Simulation summary

Ag3Ba2Ga (Imm2)
functional: r2SCAN+rVV10
total magnetic moment per formula unit: 0.53 μB

Hf3NZr (Cm)
functional: r2SCAN+rVV10
total magnetic moment per formula unit: 0.00 μ_B